We ran r²SCAN on Rh2SnSr6 (Immm, #71) and found that its magnetic moment is 1.15 μB/formula unit.
We ran r²SCAN on CrMo (Imma, #74) and found that its magnetic moment is 0.00 μB/formula unit.
When MnSi2Ti2 (P4/mbm, #127) is calculated with r²SCAN, the magnetic moment is 2.14 μB/formula unit.
When As4Ga2GeHg (I-42m, #121) is calculated with HSE06, the magnetic moment is 0.00 μB/formula unit.
When C2TiV2 (R-3m, #166) is calculated with r²SCAN, the magnetic moment is 0.00 μB/formula unit.
We ran r²SCAN on Cs2Rb2KTlCd2Ga2Se8 (P21) and found that its magnetic moment is 0.00 μB/formula unit.
We ran r²SCAN on Ga2NbZr3 (P-3m1, #164) and found that its magnetic moment is 0.00 μB/formula unit.
When IIr2Sr2 (P-6m2, #187) is calculated with PBEsol (remark: the magnetic order is undecided), the magnetic moment is 0.28 μB/formula unit.
We ran r2SCAN+rVV10 on ZnAl2S4 (R-3m) and found that its magnetic moment is 0.00 μB/formula unit.
We ran r²SCAN on Ge3Ta5 (P6_3/mcm, #193) and found that its magnetic moment is 0.00 μB/formula unit.
We ran r²SCAN on AlC3Nb4 MAX phase and found that its magnetic moment is 0.00 μB/formula unit.
We ran r²SCAN on OSeZn2 (I-42d, #122) and found that its magnetic moment is 0.00 μB/formula unit.
When Ag2Si2U (I4/mmm, #139) is calculated with HSE06, the magnetic moment is 0.00 μB/formula unit.
We ran r²SCAN on PtRu3 (Pm-3m, #221) and found that its magnetic moment is 0.00 μB/formula unit.
We ran LDA on Li2RuSc3 (P4/mmm, #123) (remark: doubtful) and found that its magnetic moment is 0.00 μB/formula unit.
We ran r2SCAN+rVV10 on CCa2I2N2 (C2/m, #12) and found that its magnetic moment is 0.00 μB/formula unit.
When Cu2CdSnTe2Se2 (C2) is calculated with r2SCAN+rVV10, the magnetic moment is 0.00 μB/formula unit.
When galena (lead sulphide) (Fm-3m, #225) is calculated with vdW-DF3-opt2, the magnetic moment is 0.00 μB/formula unit.
When YSi2 (Cmmm) is calculated with r²SCAN, the magnetic moment is 0.00 μB/formula unit.
When GaB2F7 (P1) is calculated with r2SCAN+rVV10, the magnetic moment is 0.00 μB/formula unit.
We ran PBEsol on Co4GaMn3 (Cmmm, #65) (remark: another spin order may be lower) and found that its magnetic moment is 12.10 μB/formula unit.
We ran PBE on K2PdCl4 (P4/mmm) and found that its magnetic moment is 0.00 μB/formula unit.
We ran HSE06 on MnPd4Ag (P-1) and found that its magnetic moment is 0.00 μB/formula unit.
When Ca3OSi (C222_1, #20) is calculated with HSE06, the magnetic moment is 0.00 μB/formula unit.